First-principles data

a-Te59As30Se11; r2SCAN+rVV10 (remark: a learned potential made the glass); S_vib at T = 300 K: 5.71 k_B per atom; zero-point energy (ZPE): 20.1 meV/atom
NaPd3Sn2 (P6mm); DFT-r2SCAN; E above hull: 0.0 meV/atom; E_coh: 3.80 eV atom⁻¹; density of states at the Fermi level: 0.51 per eV per atom; bare Sommerfeld coefficient: 7.20 mJ/(mol K²); crystallographic density Dx: 7.86 g cm⁻³; heat of formation with spin-orbit effects included: -0.478 eV atom⁻¹; vs experimental value: NaPd3Sn2 (CeCo3B2 type, P6/mmm): density 7.8 g/cm³ (directly measured, not X-ray density)